Computed values

Crystal, Space group, System, Theory, ΔE_ads(OH) at the HSE06-D4 level [eV]
tetragonal Ba2Gd2O5 (barium gadolinium oxide), No. 99, (110) surface plane, the study of adsorption in HSE06+D4 (starting from r2SCAN's structures), 0.01